## CoPd2Pt2 (space group I4/mmm)
r2SCAN results
cell volume V: 143.7 Å³
number of atoms in the cell: 10

## Sn$_4$Si$_2$TeSe (space group P$\bar{6}$m2, No. 187)
HSE12 results
cell volume V: 197.0 Å³
number of formula units Z: 1

## RbCsMgBr$_3$Cl (space group Imm2, No. 44)
vdW-DF2 results
cell volume V (14 atoms): 499.7 Å³
volume per atom: 35.70 Å³

## KCrSn$_2$O$_6$ (space group P2/m, No. 10)
r²SCAN+U results
cell volume V (Z = 2): 312.6 Å³

## Hg$_4$Te$_3$Se (space group P$\bar{4}$3m, No. 215)
PBEsol results
cell volume V: 264.4 Å³
number of formula units Z: 1
volume per atom: 33.04 Å³

## VWMo (space group P3m1)
revTPSS results
cell volume V: 44.13 Å³
number of atoms in the cell: 3

## Zn$_2$SnF$_6$ (space group P$\bar{3}$1m, No. 162)
r2SCAN results
cell volume V: 125.8 Å³
number of atoms in the cell: 9
volume per atom: 13.98 Å³

## antimony pentachloride (space group P6$_3$/mmc, No. 194)
r²SCAN+rVV10 results
cell volume V: 367.7 Å³
number of atoms in the cell: 12

## LiCr3O8 (space group C2/m)
r2SCAN results
cell volume V: 279.8 Å³
number of atoms in the cell: 24

## NaAg$_2$Bi$_3$ZrS$_8$ (space group C2/m, No. 12)
PBEsol results
cell volume V: 683.6 Å³
number of formula units Z: 2

## SrLa$_{16}$Au$_{24}$Al$_7$ (space group Cm, No. 8)
PBEsol results
cell volume V: 2255 Å³
number of formula units Z: 2

## Fe$_6$AlGe (space group P$\bar{6}$m2, No. 187)
r2SCAN results
cell volume V (8 atoms): 97.68 Å³

## HfZrMo4O16 (space group C2/m)
rev-vdW-DF2 results
cell volume V: 658.1 Å³
number of atoms in the cell: 44
volume per atom: 14.96 Å³

## YFe$_2$P$_2$ (space group I4/mmm, No. 139)
r2SCAN results
cell volume V: 139.1 Å³
number of formula units Z: 2
volume per atom: 13.91 Å³

## α-cristobalite silicon dioxide
revPBE+D3(BJ) results
cell volume V: 154.8 Å³
number of formula units Z: 4

## Sr$_6$Sb$_3$O$_2$ (space group I4/mmm, No. 139)
r²SCAN+rVV10 results
cell volume V: 655.2 Å³
number of atoms in the cell: 22